First-principles data

Calculations on Tm3Rh3Ga8 (Immm) with r2SCAN yield a density of electronic states at εF of 0.50 per eV per atom.
With r2SCAN, we obtain for Sc2RuAu (P4/mmm) a density of electronic states at εF of 0.52 per eV per atom.
Calculations on Pt8ZnAl2 (C2/m) with r2SCAN yield a density of electronic states at εF of 0.62 per eV per atom.
Calculations on Zr3Ru2In (P4/mmm) with r2SCAN yield a density of electronic states at εF of 0.42 per eV per atom.